Simulation summary

MnZn6 (space group Fm-3m) / r²SCAN / unscreened plasma energy of free electrons 4.48 eV / lowest plasmon 12.71 eV / plasmonic quality −ε1/ε2 at 633 nm 0.34 / sunlight absorbed by an opaque piece 32 % / daylight through a 10 nm film 15 % / mean interband ε2 from 800 to 2500 nm 49
Mg3IrZn2 (space group P2/m) / r²SCAN / unscreened plasma energy of free electrons 5.93 eV / least unscreened plasma energy over polarisations 4.81 eV / lowest plasmon 13.83 eV / plasmonic quality −ε1/ε2 at 633 nm 0.67 / sunlight absorbed by an opaque piece 29 % / daylight through a 10 nm film 20 %
Y2NiCu4Ga3 (space group P-4m2) / r²SCAN / unscreened plasma energy of free electrons 5.13 eV / least unscreened plasma energy over polarisations 3.87 eV / lowest plasmon 14.00 eV / plasmonic quality −ε1/ε2 at 633 nm 0.99 / sunlight absorbed by an opaque piece 30 % / daylight through a 10 nm film 40 %
Hf4RhAl (space group I422) / r²SCAN / unscreened plasma energy of free electrons 2.95 eV / least unscreened plasma energy over polarisations 1.68 eV / lowest plasmon 16.41 eV / plasmonic quality −ε1/ε2 at 633 nm 0.47 / sunlight absorbed by an opaque piece 36 % / daylight through a 10 nm film 29 %
Ba2AgZn6Ga (space group C2/m) / r²SCAN / unscreened plasma energy of free electrons 3.42 eV / least unscreened plasma energy over polarisations 2.69 eV / lowest plasmon 9.91 eV / plasmonic quality −ε1/ε2 at 633 nm 0.41 / sunlight absorbed by an opaque piece 36 % / daylight through a 10 nm film 28 %
BaAg3Sn (space group I4mm) / r²SCAN / unscreened plasma energy of free electrons 3.37 eV / least unscreened plasma energy over polarisations 3.24 eV / lowest plasmon 8.19 eV / plasmonic quality −ε1/ε2 at 633 nm 0.08 / sunlight absorbed by an opaque piece 43 % / daylight through a 10 nm film 25 %
La2Pd4Ga3 (space group Cmce) / r²SCAN / unscreened plasma energy of free electrons 2.56 eV / least unscreened plasma energy over polarisations 2.39 eV / lowest plasmon 12.71 eV / plasmonic quality −ε1/ε2 at 633 nm 0.19 / sunlight absorbed by an opaque piece 42 % / daylight through a 10 nm film 30 %
Ti2MnFePt2Ga2 (space group P-4m2) / r²SCAN / unscreened plasma energy of free electrons 2.49 eV / least unscreened plasma energy over polarisations 2.43 eV / lowest plasmon 15.27 eV / sunlight absorbed by an opaque piece 47 % / daylight through a 10 nm film 21 % / width of hyperbolic range 0.00 eV
YMgPd4Zn2 (space group R-3m) / r²SCAN / unscreened plasma energy of free electrons 5.91 eV / least unscreened plasma energy over polarisations 4.52 eV / lowest plasmon 10.81 eV / plasmonic quality −ε1/ε2 at 633 nm 0.93 / sunlight absorbed by an opaque piece 31 % / daylight through a 10 nm film 41 %
Ba2La4Bi3N2 (space group I4/mmm) / r2SCAN+rVV10 / unscreened plasma energy of free electrons 1.68 eV / least unscreened plasma energy over polarisations 0.34 eV / lowest plasmon 10.40 eV / sunlight absorbed by an opaque piece 67 % / daylight through a 10 nm film 46 % / width of hyperbolic range 0.17 eV
Nb2IrB2 (space group Immm) / r²SCAN / unscreened plasma energy of free electrons 4.46 eV / least unscreened plasma energy over polarisations 3.77 eV / lowest plasmon 22.52 eV / sunlight absorbed by an opaque piece 40 % / daylight through a 10 nm film 20 % / width of hyperbolic range 0.00 eV
Ba2Zn2Si3 (space group Cmcm) / r²SCAN / unscreened plasma energy of free electrons 2.46 eV / least unscreened plasma energy over polarisations 1.26 eV / lowest plasmon 12.18 eV / sunlight absorbed by an opaque piece 50 % / daylight through a 10 nm film 16 % / width of hyperbolic range 0.00 eV
La3Sc2Ga4 (space group C2/m) / r²SCAN / unscreened plasma energy of free electrons 2.06 eV / least unscreened plasma energy over polarisations 1.70 eV / lowest plasmon 12.67 eV / plasmonic quality −ε1/ε2 at 633 nm 0.00 / sunlight absorbed by an opaque piece 45 % / daylight through a 10 nm film 26 %
Y3Ni3In (space group Cmcm) / r²SCAN / unscreened plasma energy of free electrons 2.90 eV / least unscreened plasma energy over polarisations 2.28 eV / lowest plasmon 13.17 eV / plasmonic quality −ε1/ε2 at 633 nm 0.19 / sunlight absorbed by an opaque piece 40 % / daylight through a 10 nm film 26 %
Zr4SnSe8 (space group R-3m) / r2SCAN+rVV10 / unscreened plasma energy of free electrons 2.66 eV / least unscreened plasma energy over polarisations 0.47 eV / lowest plasmon 1.08 eV / width of clear window above plasmon 0.30 eV / sunlight absorbed by an opaque piece 64 % / daylight through a 10 nm film 37 %
Ba2In3Ga4Ge (space group P-4m2) / r²SCAN / unscreened plasma energy of free electrons 4.79 eV / least unscreened plasma energy over polarisations 1.99 eV / lowest plasmon 11.32 eV / plasmonic quality −ε1/ε2 at 633 nm 0.06 / sunlight absorbed by an opaque piece 38 % / daylight through a 10 nm film 19 %
Cu8In3Sn (space group R3m) / r²SCAN / unscreened plasma energy of free electrons 5.67 eV / lowest plasmon 13.36 eV / plasmonic quality −ε1/ε2 at 633 nm 0.74 / sunlight absorbed by an opaque piece 25 % / daylight through a 10 nm film 17 % / width of hyperbolic range 0.00 eV
Ba2CaPdO6 (space group Fm-3m) / r²SCAN / unscreened plasma energy of free electrons 1.35 eV / lowest plasmon 1.37 eV / width of clear window above plasmon 0.00 eV / sunlight absorbed by an opaque piece 77 % / daylight through a 10 nm film 95 % / mean interband ε2 from 800 to 2500 nm 5.3
Ta2Fe3Al (space group P6_3/mmc) / r²SCAN / unscreened plasma energy of free electrons 2.01 eV / least unscreened plasma energy over polarisations 1.89 eV / lowest plasmon 20.32 eV / plasmonic quality −ε1/ε2 at 633 nm 0.09 / sunlight absorbed by an opaque piece 39 % / daylight through a 10 nm film 19 %
Ta3Mo (space group Pmma) / r²SCAN / unscreened plasma energy of free electrons 6.41 eV / least unscreened plasma energy over polarisations 5.03 eV / lowest plasmon 22.93 eV / plasmonic quality −ε1/ε2 at 633 nm 0.14 / sunlight absorbed by an opaque piece 35 % / daylight through a 10 nm film 26 %
Y3PdPt2 (space group Cmmm) / r²SCAN / unscreened plasma energy of free electrons 6.35 eV / least unscreened plasma energy over polarisations 5.90 eV / lowest plasmon 10.83 eV / plasmonic quality −ε1/ε2 at 633 nm 0.55 / sunlight absorbed by an opaque piece 39 % / daylight through a 10 nm film 46 %
Ba2Rh2Zn (space group Immm) / r²SCAN / unscreened plasma energy of free electrons 3.51 eV / least unscreened plasma energy over polarisations 3.03 eV / lowest plasmon 9.61 eV / sunlight absorbed by an opaque piece 48 % / daylight through a 10 nm film 32 % / width of hyperbolic range 0.00 eV
La6RuIr2Au (space group R3) / r²SCAN / unscreened plasma energy of free electrons 2.09 eV / least unscreened plasma energy over polarisations 2.03 eV / lowest plasmon 11.09 eV / sunlight absorbed by an opaque piece 47 % / daylight through a 10 nm film 26 % / width of hyperbolic range 0.00 eV
SrAg2Ga6 (space group Immm) / r²SCAN / unscreened plasma energy of free electrons 4.71 eV / least unscreened plasma energy over polarisations 4.37 eV / lowest plasmon 12.68 eV / plasmonic quality −ε1/ε2 at 633 nm 0.06 / sunlight absorbed by an opaque piece 39 % / daylight through a 10 nm film 15 %